DFT results

With r²SCAN + SOC, we obtain for conduction electrons in Lu₂Ge₂O₇ (lutetium pyrogermanate) (C2/m) a Seebeck coefficient at 600 K (doping 1e+18 per cm³) of -470 μV/K, a Seebeck coefficient at 600 K (doping 1e+19 per cm³) of -276 μV/K and a Seebeck coefficient at 600 K (doping 1e+20 per cm³) of -108 μV/K.

With HSE06 + SOC, we obtain for valence-band holes in Ca₂PO₃N (Pnma) a Seebeck coefficient at 600 K (doping 1e+18 per cm³) of 669 μV/K, a Seebeck coefficient at 600 K (doping 1e+19 per cm³) of 471 μV/K, a Seebeck coefficient at 600 K (doping 1e+20 per cm³) of 276 μV/K and a Seebeck coefficient at 600 K (doping 1e+21 per cm³) of 108 μV/K.

Calculations on conduction electrons in ordered Ba₀.₂Ca₀.₈Se (C2/m) with r²SCAN + SOC yield a Seebeck coefficient at 600 K (doping 1e+18 per cm³) of -587 μV/K, a Seebeck coefficient at 600 K (doping 1e+19 per cm³) of -390 μV/K, a Seebeck coefficient at 600 K (doping 1e+20 per cm³) of -201 μV/K and a Seebeck coefficient at 600 K (doping 1e+21 per cm³) of -58 μV/K.

Calculations on conduction electrons in VCaF₇ (P2₁/m) with HSE06 + SOC (remark: The electrons are so heavy that they may hop rather than move in bands, which the calculation assumes) yield a Seebeck coefficient at 600 K (doping 1e+18 per cm³) of -859 μV/K, a Seebeck coefficient at 600 K (doping 1e+19 per cm³) of -660 μV/K, a Seebeck coefficient at 600 K (doping 1e+20 per cm³) of -462 μV/K and a Seebeck coefficient at 600 K (doping 1e+21 per cm³) of -263 μV/K.

With HSE06 + SOC, we obtain for conduction electrons in BaGa₂O₄ (barium gallate) (Ama2) a Seebeck coefficient at 600 K (doping 1e+18 per cm³) of -462 μV/K, a Seebeck coefficient at 600 K (doping 1e+19 per cm³) of -268 μV/K and a Seebeck coefficient at 600 K (doping 1e+20 per cm³) of -102 μV/K.

With r²SCAN + SOC, we obtain for holes in Li3Ba2NbN4 (C2/c) a Seebeck coefficient at 600 K (doping 1e+18 per cm³) of 803 μV/K, a Seebeck coefficient at 600 K (doping 1e+19 per cm³) of 604 μV/K, a Seebeck coefficient at 600 K (doping 1e+20 per cm³) of 406 μV/K and a Seebeck coefficient at 600 K (doping 1e+21 per cm³) of 209 μV/K.

Calculations on valence-band holes in ordered AgAlTe₀.₅Se₁.₅ (C2) with r²SCAN + SOC yield a Seebeck coefficient at 600 K (doping 1e+18 per cm³) of 680 μV/K, a Seebeck coefficient at 600 K (doping 1e+19 per cm³) of 483 μV/K, a Seebeck coefficient at 600 K (doping 1e+20 per cm³) of 296 μV/K and a Seebeck coefficient at 600 K (doping 1e+21 per cm³) of 140 μV/K.

Calculations on conduction electrons in ordered BeSe₀.₅S₀.₅ (I-42d) with HSE06 + SOC yield a Seebeck coefficient at 600 K (doping 1e+18 per cm³) of -555 μV/K, a Seebeck coefficient at 600 K (doping 1e+19 per cm³) of -358 μV/K, a Seebeck coefficient at 600 K (doping 1e+20 per cm³) of -173 μV/K and a Seebeck coefficient at 600 K (doping 1e+21 per cm³) of -49 μV/K.

Calculations on electrons in NaAl(PO4)F (C2/c) with r²SCAN + SOC yield a Seebeck coefficient at 600 K (doping 1e+18 per cm³) of -489 μV/K, a Seebeck coefficient at 600 K (doping 1e+19 per cm³) of -294 μV/K and a Seebeck coefficient at 600 K (doping 1e+20 per cm³) of -121 μV/K.

Calculations on conduction electrons in ZrBiO₄ (P-1) with r²SCAN + SOC yield a Seebeck coefficient at 600 K (doping 1e+18 per cm³) of -602 μV/K, a Seebeck coefficient at 600 K (doping 1e+19 per cm³) of -404 μV/K, a Seebeck coefficient at 600 K (doping 1e+20 per cm³) of -213 μV/K and a Seebeck coefficient at 600 K (doping 1e+21 per cm³) of -60 μV/K.

Calculations on holes in Cd5SeS4 (R3m) with r²SCAN + SOC yield a Seebeck coefficient at 600 K (doping 1e+18 per cm³) of 526 μV/K, a Seebeck coefficient at 600 K (doping 1e+19 per cm³) of 330 μV/K, a Seebeck coefficient at 600 K (doping 1e+20 per cm³) of 157 μV/K and a Seebeck coefficient at 600 K (doping 1e+21 per cm³) of 59 μV/K.

With HSE06 + SOC, we obtain for valence-band holes in WMg₃N₄ (Pmn2₁) a Seebeck coefficient at 600 K (doping 1e+18 per cm³) of 791 μV/K, a Seebeck coefficient at 600 K (doping 1e+19 per cm³) of 593 μV/K, a Seebeck coefficient at 600 K (doping 1e+20 per cm³) of 396 μV/K and a Seebeck coefficient at 600 K (doping 1e+21 per cm³) of 208 μV/K.